Calculated properties

We ran r2SCAN meta-GGA on Hf₃Ti₃C₅O(131) surface [No. 8] and found that its adsorption energy of intact CH₄ (r²SCAN) is -0.15 eV.